DFT results

PET-OMat-S (machine-learned potential) predicts that Nb<sub>2</sub>MoIn<sub>9</sub> (Fmmm) has a volume of the conventional unit cell of 1018 Å³ and a number of atoms in the cell of 48. r²SCAN predicts that garnet-type Ca<sub>3</sub>Sc<sub>2</sub>Ge<sub>3</sub>O<sub>12</sub> has a volume of the conventional unit cell of 1958 Å³ and a number of atoms in the cell of 160. r2SCAN+rVV10 predicts that Hg2SnGeAs4 (I-4) has a volume of the conventional unit cell of 424.5 Å³, a number of formula units Z of 2 and a volume per atom of 26.53 Å³. r2SCAN+rVV10 gives Fe<sub>3</sub>Rh<sub>2</sub>Ga (P-3m1) a volume of the conventional unit cell of 76.80 Å³ and a number of atoms in the cell of 6.